DFT results

| compound | space group | theory | magnetic moment [μB per formula unit] |
|---|---|---|---|
| Cu2Br3 | Imm2, no. 44 | r2SCAN+rVV10 | 0.46 |
| EuYIr2As4 | Immm, no. 71 | PBE+U | 0.00 |